DFT results

r²SCAN with the RPA's correction predicts that the neutral V_O defect in BiSc(BO3)2 (R-3, rhombohedral) has an energy of a vacancy of O with the RPA's correction of 6.13 eV.